First-principles data

Hf5WCo4 (P4/mmm) | GGA-PBEsol | unit cell volume (Z = 1): 157.0 Å³
HSbSe₂ (#12) | rev-vdW-DF2 | conventional cell volume (Z = 4): 374.5 Å³
Ga₄Co₅Ge (#123) | MACE-MPA-0 (machine-learned potential) | unit cell volume: 119.3 Å³ | number of formula units Z: 1
NiPt₂Fe (#123) | RPBE | volume of the conventional unit cell (4 atoms): 56.32 Å³
GaNi₂Co (#123) | GGA-PBEsol | unit cell volume (4 atoms): 44.07 Å³
Fe2Pd8Ga (C2/m) | PET-OMat-S (machine-learned potential) | unit cell volume (22 atoms): 314.3 Å³
In6Se5S (Cm) | PBE+D3(BJ) | volume of the unit cell (Z = 2): 691.7 Å³
NH₄MnBr₃ (#173) | r²SCAN+U+rVV10 | volume of the conventional unit cell: 310.5 Å³ | number of atoms in the cell: 18 | volume per atom: 17.25 Å³
Zr4AuGa (P4/mcc) | GGA-PBEsol | volume of the conventional unit cell: 241.6 Å³ | number of formula units Z: 2
ordered Ge₁.₅Si₁.₅C (#25) | rSCAN | volume of the conventional unit cell: 126.8 Å³ | number of atoms in the cell: 8
Au₈Cr (#139) | HSE | volume of the conventional unit cell: 313.4 Å³ | number of atoms in the cell: 18
alpha-Dy₂S₃ | BEEF-vdW | conventional cell volume: 436.2 Å³ | number of formula units Z: 4
CdCoVO4 (Pmmn) | PBE+U | conventional cell volume: 343.8 Å³ | number of formula units Z: 4 | volume per atom: 12.28 Å³
Ta4ZnGeC2 (P-6m2) | r²SCAN | unit cell volume (8 atoms): 113.6 Å³
In₂MgS₄ (#91) | r²SCAN | cell volume (28 atoms): 621.9 Å³
Hf4GaPb (I422) | HSE | conventional cell volume: 257.6 Å³ | number of formula units Z: 2
MnCaGe (#129) | r²SCAN | cell volume V: 128.2 Å³ | number of formula units Z: 2
NbTaO₅ (#10) | r²SCAN | cell volume (14 atoms): 193.2 Å³ | volume per atom: 13.80 Å³
Ta (Im-3m) | r²SCAN | volume of the conventional unit cell (2 atoms): 36.28 Å³
Cr₅Si₃ (#140) | AM05 | unit cell volume: 364.5 Å³ | number of formula units Z: 4 | volume per atom: 11.39 Å³
Pd₂InCu₃Ag₃Co₃ (#156) | MACE-MPA-0 (machine-learned potential) | cell volume V: 195.2 Å³ | number of formula units Z: 1
AlSc₄FeCu₂O₁₀ (#187) | r²SCAN+U | unit-cell volume (18 atoms): 211.1 Å³ | volume per atom: 11.73 Å³
Ni₅TiGe (#107) | r²SCAN | unit cell volume: 638.4 Å³ | number of formula units Z: 8
PdRhLa₂ (#38) | r²SCAN+D3(BJ) | volume of the conventional unit cell: 192.0 Å³ | number of atoms in the cell: 8
Y3MgO (Pm-3m) | r²SCAN+rVV10 | unit-cell volume: 112.0 Å³ | number of formula units Z: 1
CoCr₄Zr (#123) | r²SCAN (remark: doubtful) | unit cell volume (Z = 1): 85.20 Å³ | volume per atom: 14.20 Å³
CdCu₂GeSe₃Te (#8) | PET-MAD-S 1.6 (machine-learned potential) | unit cell volume (16 atoms): 391.3 Å³ | volume per atom: 24.46 Å³
Fe₃Mn₄CdO₁₂ (#204) | r²SCAN | cell volume V: 389.2 Å³ | number of atoms in the cell: 40 | volume per atom: 9.730 Å³
AlB2-type HfB₂ | GGA-PBE | volume of the conventional unit cell: 29.92 Å³ | number of formula units Z: 1
Hf₄C₃ (#15) | r²SCAN | cell volume V: 399.6 Å³ | number of atoms in the cell: 28
CuAg₂NiV₈ (#123) | GGA-PBE | volume of the conventional unit cell: 165.5 Å³ | number of formula units Z: 1 | volume per atom: 13.79 Å³
CdCuAgGeS₄ (#82) | HSE | unit-cell volume: 345.4 Å³ | number of formula units Z: 2